Simulation summary

We ran DFT (r2SCAN) on the Ir₂Sr₃C(101) surface [C2/c, no. 15] (top layer Sr, then Ir) and found that its E_surf is 0.7 J/m2. When the NiCoFe₂(110) surface [Pmmm, no. 47] is calculated with DFT (r2SCAN), the E_surf is 2.0 J/m2. When Nb₂Cu₃O₈ [P1̄, no. 2] is calculated with DFT (r2SCAN), the shear modulus of elasticity is 53.9 GPa, the Young modulus is 140 GPa, the ν is 0.30, the crystal density is 5.59 g cm⁻³, the bulk modulus B is 97.5 GPa and the universal anisotropy index A^U is 1.7. We ran DFT (r2SCAN) on Sr5Cr2N6 [C2/c] (at 600 K) and found that its phonon thermal conductivity along the a axis is 0.95 W/mK, its κL along b is 0.83 W/mK and its lattice thermal conductivity along the c axis is 0.90 W/mK. When BaSr2Ag [Cmcm] is calculated with DFT (r2SCAN), the calculated bandgap is 0.0 eV. When Pd3In [Pm-3m] is calculated with SCAN+rVV10, the mean density of states in a window of roughly ±0.2 eV centred on EF is 0.765 states/eV per atom and the average Fermi velocity is 3.745 10⁵ m/s. We ran r2SCAN with HSE06 band edges on HfO₂ covered by largely disordered IrTi, with 4.5 interfacial O atoms per nm² (remark: a learned potential made the glass; doubtful) and found that its Schottky barrier height for holes is 3.76 eV. When Y₂SeF₄ [R3̄m, no. 166] is calculated with DFT (r2SCAN), the bulk modulus B is 116 GPa.